Al3Ga3PAs5 in #25, neutral Ga_{As} defect (next to 4 Al), simulation box of 24 atoms by LDA (remark: doubtful) -> net spin moment of the cell 0.319 μB, largest spin moment on one atom 0.040 μB
AlSc2YS6 in #146, temp. 600 K by r²SCAN -> cubic forces at classical thermal displacements percent of harmonic 25, four phonon percent of heat carrying phonons scattering 8, tunnelling percent of conductivity 24
Ag(PF6)2 in P-1 by HSE06 -> sizes of the largest moments within atomic spheres (Ag) 0.66 μB
MnCo3 in Pmmn, (100) surface by r²SCAN -> adsorption energy of H by r2SCAN -0.66 eV, adsorption energy of S by r2SCAN -2.33 eV, adsorption energy of H less that of S by r2SCAN 1.67 eV
TiZrCSb in #164 by r²SCAN -> electrons per atom (filled shells, Zr 4d) 3.0, electrons per atom (filled shells, Ti 3d) 2.9, band centre from the Fermi level (filled shells, Ti 3d) -2.36 eV, electrons per atom (filled shells, C 2p) 3.3, band centre from the Fermi level (filled shells, C 2p) -3.42 eV, electrons per atom (filled shells, Sb 5s) 1.6
TcSrN3 in #15 by r²SCAN -> energy above hull 84 meV/atom, cohesive energy 5.02 eV/atom, density 4.56 g/cm³
Ni5Cr(101) surface in #123, 9.5 Å thin film by HSE12 -> calculated band gap 0.00 eV
BaPbHf2B4O12 in #148, temperature: 300 by r²SCAN -> lattice thermal conductivity in r2SCAN at 300 K in the best direction 2.08 W/(m K), mean lattice thermal conductivity with one isotope of each element at 300 K by the Boltzmann equation in r2SCAN 1.84 W/(m K), share of the heat-carrying phonons' scattering that is by four-phonon collisions at 300 K by the Boltzmann equation in r2SCAN 19.2 %, free path beyond which half of the heat is carried at 300 K by the Boltzmann equation in r2SCAN 3.8 nm, lattice thermal conductivity along a at 300 K by the Boltzmann equation in r2SCAN 2.08 W/(m K), lattice thermal conductivity along b at 300 K by the Boltzmann equation in r2SCAN 2.08 W/(m K)
AlNiZnO4 in #15 by r2SCAN+U -> elastic constant (C11) 277 GPa, elastic constant (C12) 174 GPa, elastic constant (C13) 153 GPa, elastic constant (C22) 276 GPa, elastic constant (C23) 158 GPa, elastic constant (C33) 274 GPa
K5H3Br2 in #12 by r2SCAN+rVV10 shifted to the HSE06 gap -> refractive index at long wavelengths 1.60, electronic permittivity 2.55, refractive index at 589 nm 1.63, birefringence at long wavelengths 0.002, birefringence at 589 nm 0.002, Abbe number 26
AlAuK2Cl6 in #5 by r2SCAN+rVV10 shifted to the HSE06 gap -> onset of direct absorption at 1 per μm 5.98 eV, calculated onset above band gap 0.67 eV, onset of direct absorption at 10 per μm 6.81 eV, direct absorption at 589 nm 0.00 per μm, efficiency of an ideal solar cell 0.5 μm thick by direct absorption 0.0 %
U2SbN2 in #139 by r²SCAN -> permittivity at 633 nm (ε1) 11, permittivity at 633 nm (ε2) 13
BaNaBO3 in #12, valence-band holes by HSE06+SOC (remark: The holes are so heavy that they may hop rather than move in bands, which the calculation assumes) -> Seebeck coefficient at 300 K (doping 1e+18 per cm³) 717 μV/K, Seebeck coefficient at 300 K (doping 1e+19 per cm³) 519 μV/K, Seebeck coefficient at 300 K (doping 1e+20 per cm³) 323 μV/K, Seebeck coefficient at 300 K (doping 1e+21 per cm³) 144 μV/K
ferroelectric LiNbO3 in R3c, Co on Nb's site by r2SCAN with HSE06 band edges (remark: further charges may be stable) -> unpaired electrons (charge +3) 1, unpaired electrons (charge +1) 3, unpaired electrons (charge 0) 2, unpaired electrons (charge -2) 0.00, unpaired electrons (charge -3) 3
Pt3Co2V3 in #47 by r²SCAN -> plasma frequency 2.97 eV, rms Fermi velocity 2.52 ×10⁵ m/s, resistivity times mean free path 15.7 ×10⁻¹⁶ Ω m², lowest plasma frequency 2.91 eV, highest plasma frequency 3.01 eV, resistivity times mean free path along best axis 15.4 ×10⁻¹⁶ Ω m²
Mo2O5 in #66 by r2SCAN+U -> volume 19.9 Å³ per atom
CoMoP in #189 by r²SCAN -> field gradient Vzz (Mo) -9.62 ×10²¹ V/m², field gradient's asymmetry (Mo) 0.37, quadrupole coupling size (Mo) 5.12 MHz, highest NQR line (Mo) 1.50 MHz, field gradient Vzz (Co) 1.01 ×10²¹ V/m², field gradient's asymmetry (Co) 0.29
VAg3S3Se in #160, Pb_{Ag} defect, site fraction 1/12 by PBEsol -> net spin moment of the cell 1 μB, largest spin moment on one atom 0.276 μB
ordered Sr0.5Ca0.5Zn in #26 by r²SCAN -> quadrupole coupling size (Ca) 2.09 MHz, highest NQR line (Ca) 0.416 MHz
Co2Pd2Ni3 in Cm by MACE-MPA-0 (machine-learned potential) -> shear modulus (Hill average) 87.13 GPa, Young's modulus (Hill average) 226.9 GPa, Poisson's ratio (Hill average) 0.302, longitudinal speed of sound in a polycrystal 5.626 km/s, transverse speed of sound in a polycrystal 2.995 km/s, elastic Debye temperature 430.7 K
PtI3 in #15, Se_{I} defect, 8f site at (0.14, 0.1, 0.12) by r2SCAN+rVV10 with HSE06 band edges -> unpaired electrons (charge 0) 1, unpaired electrons (charge -1) 0.00
ZrSe in P63/mmc by r²SCAN -> shear modulus 70.8 GPa, Young's modulus 179 GPa, Poisson ratio 0.26, density 7.07 g/cm³, hydrostatic bulk modulus 123 GPa, universal anisotropy index 1.9
HgBa2S2Br2 in #12 by optB88-vdW (remark: doubtful: it includes the strain energy of another functional's geometry) -> formation energy -1.80 eV per atom
ordered Cd0.5Zn0.5O in #31 by r²SCAN -> formation energy -1.38 eV per atom